{"formula": "Tl2CdBr8", "sg": "C2/m", "xc": "r2SCAN+rVV10 shifted to the HSE06 gap", "refractive index at long wavelengths": 2.08, "electronic permittivity": 4.34, "refractive index at 589 nm": 2.25, "birefringence at long wavelengths": 0.151, "birefringence at 589 nm": 0.157, "onset of direct absorption at 1 per μm [eV]": 2.36}